{"compound": "La2MgMnO6(11-2) surface", "space_group": "P21/c", "method": "r2SCAN+U", "surface energy per unit area [J/m^2]": 1.37}
{"compound": "Sm2Ir3Ge5", "space_group": "Ibam", "method": "r2SCAN", "imaginary part of the dielectric constant due to interband transitions at 0.5 eV": 61, "imaginary part of the dielectric constant due to interband transitions at 0.75 eV": 31, "imaginary part of the dielectric constant due to interband transitions at 1 eV": 21, "imaginary part of the dielectric constant due to interband transitions at 1.25 eV": 20, "imaginary part of the dielectric constant due to interband transitions at 1.5 eV": 19, "imaginary part of the dielectric constant due to interband transitions at 2 eV": 14}
{"compound": "Ba3Ca4Ag4", "space_group": "Immm", "method": "r2SCAN", "ε1 at 633 nm": -8.5, "ε2 at 633 nm": 6.3}
{"compound": "Ca2CuAl2", "space_group": "Immm", "method": "r2SCAN", "dNN(Cu–Al) [Å]": 2.55, "dNN(Ca–Al) [Å]": 3.20}